| Formula | Symmetry | System | Theory | Remark | Result |
|---|---|---|---|---|---|
| BaSr2CaSe4 | P2/m | at 600 K | r2SCAN+rVV10 | - | a-axis lattice thermal conductivity 2.3 W/(m K); phonon thermal conductivity along b 2.5 W/(m K); LTC along the c-axis 2.3 W/(m K) |
| monoclinic Sr3CaIr2O9 | P2_1/c | at T = 600 K | r2SCAN | - | a-axis lattice thermal conductivity 1.5 W/(m K); phonon thermal conductivity along b 1.6 W/(m K); LTC along the c-axis 1.6 W/(m K) |
| BaGa2B2O7 | Cmcm | at 300 K | r2SCAN | - | a-axis lattice thermal conductivity 3.1 W/(m K); phonon thermal conductivity along b 3.9 W/(m K); LTC along the c-axis 4.6 W/(m K) |
| Ca4TaN4 | P-1 | at 300 K | r2SCAN | - | lattice component of thermal conductivity (κ_l) 4.9 W/(m K); isotope-pure lattice thermal conductivity (LTC) 4.9 W/(m K); lattice thermal conductivity including grain-boundary scattering (100 nm grains) 3.3 W/(m K); lattice thermal diffusivity 2.4 mm²/s; constant-volume volumetric heat capacity ρc_v 2.05 MJ/(m³ K); anharmonic phonon line width in % of frequency (heat-capacity-weighted average) 2.0 |
| rhombohedral Sr2Pt3O8 | R-3m | at T = 300 K | r2SCAN | - | a-axis lattice thermal conductivity 25 W/(m K); phonon thermal conductivity along b 25 W/(m K); LTC along the c-axis 14 W/(m K) |
| orthorhombic CdVO3Cl | Pnma | at T = 300 K | r2SCAN | - | a-axis lattice thermal conductivity 0.81 W/(m K); phonon thermal conductivity along b 3.5 W/(m K); LTC along the c-axis 1.4 W/(m K) |
| monoclinic SrAuScS3 | P2_1/m | at T = 600 K | r2SCAN | metallic, and in good metals electrons carry most of the heat; the lattice part leaves out scattering by electrons, so may be too high | a-axis lattice thermal conductivity 0.61 W/(m K); phonon thermal conductivity along b 2.1 W/(m K); LTC along the c-axis 0.50 W/(m K) |
| hexagonal SnSeS | P6_3mc | at T = 300 K | r2SCAN+rVV10 | - | lattice component of thermal conductivity (κ_l) 8.0 W/(m K); isotope-pure lattice thermal conductivity (LTC) 8.1 W/(m K); lattice thermal conductivity including grain-boundary scattering (100 nm grains) 4.9 W/(m K); lattice thermal diffusivity 5.1 mm²/s; constant-volume volumetric heat capacity ρc_v 1.58 MJ/(m³ K); anharmonic phonon line width in % of frequency (heat-capacity-weighted average) 2.1 |
| monoclinic AgGaTeSe | Cc | at T = 300 K | r2SCAN+rVV10 | - | lattice component of thermal conductivity (κ_l) 0.94 W/(m K); isotope-pure lattice thermal conductivity (LTC) 0.95 W/(m K); lattice thermal conductivity including grain-boundary scattering (100 nm grains) 0.73 W/(m K); lattice thermal diffusivity 0.65 mm²/s; constant-volume volumetric heat capacity ρc_v 1.46 MJ/(m³ K); anharmonic phonon line width in % of frequency (heat-capacity-weighted average) 4.2 |
| Mg14NiVO16 | P4/mmm | at 300 K | r2SCAN+U | - | lattice component of thermal conductivity (κ_l) 33 W/(m K); isotope-pure lattice thermal conductivity (LTC) 35 W/(m K); lattice thermal conductivity including grain-boundary scattering (100 nm grains) 14 W/(m K); lattice thermal diffusivity 10 mm²/s; constant-volume volumetric heat capacity ρc_v 3.30 MJ/(m³ K); anharmonic phonon line width in % of frequency (heat-capacity-weighted average) 0.73 |
| melilite-type Ho2Be2SiO7 | - | at T = 600 K | r2SCAN | - | lattice component of thermal conductivity (κ_l) 3.9 W/(m K); isotope-pure lattice thermal conductivity (LTC) 3.9 W/(m K); lattice thermal conductivity including grain-boundary scattering (100 nm grains) 2.8 W/(m K); lattice thermal diffusivity 1.1 mm²/s; constant-volume volumetric heat capacity ρc_v 3.49 MJ/(m³ K); anharmonic phonon line width in % of frequency (heat-capacity-weighted average) 3.6 |
| orthorhombic K2SmMoO4(PO4) | Ibca | at T = 300 K | r2SCAN | - | lattice component of thermal conductivity (κ_l) 0.68 W/(m K); isotope-pure lattice thermal conductivity (LTC) 0.68 W/(m K); lattice thermal conductivity including grain-boundary scattering (100 nm grains) 0.66 W/(m K); lattice thermal diffusivity 0.36 mm²/s; constant-volume volumetric heat capacity ρc_v 1.87 MJ/(m³ K) |